DFT results

La3Pd2Sn4 (space group C2/m) | r2SCAN | interband ε2 (0.5 eV) 41 | interband ε2 (0.75 eV) 25 | interband ε2 (1 eV) 30 | interband ε2 (1.25 eV) 20 | interband ε2 (1.5 eV) 19 | interband ε2 (2 eV) 14
CH5S (space group Cc) | r2SCAN+rVV10 | interband ε2 (0.5 eV) 0.02 | interband ε2 (0.75 eV) 0.01 | interband ε2 (1 eV) 0.00 | interband ε2 (1.25 eV) 0.00 | interband ε2 (1.5 eV) 0.00 | interband ε2 (2 eV) 0.00